{"compound": "Zn4Te3Se", "space_group": "No. 215", "method": "DFT (LDA)", "reciprocal of the direction-averaged inverse hole effective mass [m_0]": 0.177, "Voigt–Reuss–Hill shear modulus [GPa]": 26.92, "isotropic Young's modulus in the Voigt–Reuss–Hill (VRH) scheme [GPa]": 70.21, "highest zone-center phonon frequency of the computed cell [cm^-1]": 200.7, "energy of mixing ΔE_mix (reference states: ZnSe and ZnTe, both in space group F-43m) [meV per atom]": 17.48, "isotropic Poisson ratio (VRH)": 0.304}
{"compound": "Mg4ZnCdO6 (magnesium zinc cadmium oxide)", "space_group": "No. 6", "system": "(001)-plane biaxial strain: -0.5%", "method": "mBJ", "reciprocal of the direction-averaged inverse hole effective mass [m_0]": 1.681}
{"compound": "zinc-blende BN", "system": "(111)-plane biaxial strain: +2%", "method": "GLLB-SC", "reciprocal of the direction-averaged inverse hole effective mass [m_0]": 0.592}
{"compound": "Al2BP3", "space_group": "No. 119", "method": "DFT-PBEsol", "reciprocal of the direction-averaged inverse hole effective mass [m_0]": 0.329}
{"compound": "ScLuIn2O6 (scandium lutetium indium oxide)", "space_group": "No. 121", "method": "DFT-PBE", "reciprocal of the direction-averaged inverse hole effective mass [m_0]": 0.780}
{"compound": "InAlN2", "space_group": "R3m", "method": "revPBE+D3(BJ)", "reciprocal of the direction-averaged inverse hole effective mass [m_0]": 0.364}
{"compound": "Ge3Si3N8", "space_group": "Cc", "method": "DFT-PBE", "remark": "doubtful", "reciprocal of the direction-averaged inverse hole effective mass [m_0]": 1.514}
{"compound": "MgZn3O4 (magnesium zinc oxide)", "space_group": "No. 156", "method": "WC", "reciprocal of the direction-averaged inverse hole effective mass [m_0]": 0.626}
{"compound": "AlBNAs", "space_group": "No. 160", "method": "DFT-PBEsol", "remark": "doubtful: the gap is so narrow that the bands may be inverted", "reciprocal of the direction-averaged inverse hole effective mass [m_0]": 0.308}
{"compound": "RbKCa2F6 (rubidium potassium calcium fluoride)", "space_group": "No. 225", "system": "+3% axial strain in the [001] direction", "method": "r2SCAN+D4", "remark": "doubtful", "reciprocal of the direction-averaged inverse hole effective mass [m_0]": 3.776}
{"compound": "Ga6AlInP8 (gallium aluminum indium phosphide)", "space_group": "No. 6", "system": "uniaxial ε_[010] = +1.6%, ε⊥ = 0", "method": "PBE+D3(BJ)", "reciprocal of the direction-averaged inverse hole effective mass [m_0]": 0.203}
{"compound": "Al3AsSb2", "space_group": "No. 156", "system": "-3% axial strain in the [0001] direction", "method": "DFT-PBEsol", "remark": "doubtful", "reciprocal of the direction-averaged inverse hole effective mass [m_0]": 0.291}
{"compound": "perovskite MgKF3", "method": "DFT-PBEsol", "remark": "doubtful", "reciprocal of the direction-averaged inverse hole effective mass [m_0]": 2.450}
{"compound": "CaC2-type BaO2", "system": "at 2.5 GPa", "method": "DFT (LDA)", "reciprocal of the direction-averaged inverse hole effective mass [m_0]": 2.869}
{"compound": "TiSnS4 (titanium tin sulfide)", "space_group": "No. 156", "system": "at 2 GPa", "method": "GLLB-SC", "reciprocal of the direction-averaged inverse hole effective mass [m_0]": 0.654}
{"compound": "BaMg2P2 (barium magnesium phosphide)", "space_group": "No. 164", "method": "PBE+D3(BJ)", "reciprocal of the direction-averaged inverse hole effective mass [m_0]": 0.340}
{"compound": "CdSn2O3 (cadmium tin oxide)", "space_group": "No. 12", "method": "DFT-PBE", "reciprocal of the direction-averaged inverse hole effective mass [m_0]": 1.836}
{"compound": "wurtzite ZnTe", "space_group": "No. 186", "expt.": "ZnTe (zincblende, F-43m): hole mass 0.65 m_e (300 K)", "method": "DFT-PBEsol", "reciprocal of the direction-averaged inverse hole effective mass [m_0]": 0.225}
{"compound": "rhombohedral KNbO3", "space_group": "R3m", "system": "-2.25% biaxial strain in the (0001) plane", "method": "LAK", "remark": "doubtful", "reciprocal of the direction-averaged inverse hole effective mass [m_0]": 1.534}
{"compound": "NaCl-type CaS", "system": "uniaxial ε_[001] = +2.4%, ε⊥ = 0", "method": "WC", "reciprocal of the direction-averaged inverse hole effective mass [m_0]": 0.482}
{"compound": "Na2O", "space_group": "Fm-3m", "system": "-2% uniaxial strain along [001]", "method": "DFT-PBEsol", "remark": "doubtful", "reciprocal of the direction-averaged inverse hole effective mass [m_0]": 1.294}
{"compound": "Zr2Se3S", "system": "freestanding sheet, under an in-plane biaxial strain of +3%", "method": "LDA (VWN)", "reciprocal of the direction-averaged inverse hole effective mass [m_0]": 0.187}
{"compound": "TiSi2C3", "space_group": "I-4m2", "method": "DFT-PBEsol", "reciprocal of the direction-averaged inverse hole effective mass [m_0]": 0.712, "Voigt–Reuss–Hill shear modulus [GPa]": 81.12, "isotropic Young's modulus in the Voigt–Reuss–Hill (VRH) scheme [GPa]": 214.4, "c11 [GPa]": 405.1, "c12 [GPa]": 51.88}
{"compound": "ZnHgSeTe", "space_group": "No. 160", "method": "TASK", "reciprocal of the direction-averaged inverse hole effective mass [m_0]": 0.141}
{"compound": "BaSr2Ti3O9 (barium strontium titanium oxide)", "space_group": "No. 164", "system": "(0001)-plane biaxial strain: +0.75%", "method": "DFT-r2SCAN", "remark": "doubtful: the result may have an error that comes from the set-up or the analysis", "reciprocal of the direction-averaged inverse hole effective mass [m_0]": 1.181}
{"compound": "Zn4SiGe3N8", "space_group": "P1", "system": "+2.4% uniaxial strain along [010]", "method": "DFT-PBE", "reciprocal of the direction-averaged inverse hole effective mass [m_0]": 1.159, "energy relative to the unstrained structure [meV per atom]": 3.960, "uniaxial stress σ (positive in tension) [GPa]": 4.417}
{"compound": "wurtzite AlN", "space_group": "P63mc", "system": "+2% biaxial strain in the (0001) plane, other dimensions held", "method": "RPBE+D3(BJ)", "reciprocal of the direction-averaged inverse hole effective mass [m_0]": 0.648}
{"compound": "GaB2N2P", "space_group": "No. 156", "system": "fixed AlB2N2P cell", "method": "DFT-PBE", "reciprocal of the direction-averaged inverse hole effective mass [m_0]": 0.374}
{"compound": "hexagonal LiO", "space_group": "P63/mmc", "method": "DFT-PBE", "reciprocal of the direction-averaged inverse hole effective mass [m_0]": 3.174}
{"compound": "3C-GaP", "system": "(001) in-plane biaxial strain of +2.4%, no out-of-plane cell relaxation", "expt.": "unstrained GaP (cubic, F-43m): hole mass 0.6 m_e", "method": "DFT (LDA)", "reciprocal of the direction-averaged inverse hole effective mass [m_0]": 0.168}
{"compound": "rock-salt RbBr", "space_group": "Fm-3m", "method": "PBE+D3(BJ)", "reciprocal of the direction-averaged inverse hole effective mass [m_0]": 1.387}
{"compound": "Al2AsSb", "space_group": "No. 115", "system": "(001)-plane biaxial strain: +1.5%", "method": "DFT-r2SCAN", "reciprocal of the direction-averaged inverse hole effective mass [m_0]": 0.212, "energy relative to the unstrained structure [meV per atom]": 3.577, "mean in-plane normal stress in the tension-positive convention [GPa]": 1.460}